Simulation summary

When ZrMnCu4 in F-43m is calculated with DFT (r2SCAN), the total spin moment is 3.9 μB/formula unit.
When FeNb3S6 in P6322 is calculated with DFT (r2SCAN), the total spin moment is 0.00 μB/formula unit.
When TaMnIrNi intermetallic in Pmmm is calculated with DFT (LDA) (remark: another spin order may be lower), the total spin moment is 1.16 μB/formula unit.
We ran DFT (r2SCAN) on β-Li3TaO4 in C2/c and found that its total spin moment is 0.00 μB/formula unit.
We ran r2SCAN+rVV10 on the iron lead telluride Fe3PbTe2 in P6_3/mmc (remark: another spin order may be lower) and found that its total spin moment is 8.21 μB/formula unit.
When Ni2MnGa intermetallic in Fm-3m is calculated with DFT (PBEsol), the total spin moment is 3.99 μB/formula unit.
We ran vdW-DF2 on the cesium chromium oxide Cs3CrO8 in I-42m (remark: another spin order may be lower) and found that its total spin moment is 1.00 μB/formula unit.
When CaGe2As2 in R-3m is calculated with r2SCAN+rVV10, the total spin moment is 0.00 μB/formula unit.
We ran HISS on Sr2MoH2 in Fmmm (remark: another spin order may be lower) and found that its total spin moment is 5.61 μB/formula unit.
We ran DFT (PBEsol) on EuLiTeF in P4/nmm (remark: another spin order may be lower) and found that its total spin moment is 7.0 μB/formula unit.
When rhombohedral FeF3 in R-3c is calculated with r2SCAN+U, the total spin moment is 0.00 μB/formula unit.
When CuMn3(PO4)4 in Pm is calculated with r2SCAN+U, the total spin moment is 10.00 μB/formula unit.
When Cu3Co5 intermetallic in Pmm2 is calculated with revTPSS (remark: another spin order may be lower), the total spin moment is 8.42 μB/formula unit.
When Pb2InSbO6 in R3 is calculated with DFT (r2SCAN), the total spin moment is 0.00 μB/formula unit.
We ran r2SCAN+rVV10 on Cs2CaEuBi2 intermetallic in P-4m2 and found that its total spin moment is 0.00 μB/formula unit.
We ran PBEsol+SOC on HfCo2In intermetallic in Fm-3m (remark: other calculations of this phase find no net moment) and found that its total spin moment is 1.04 μB/formula unit.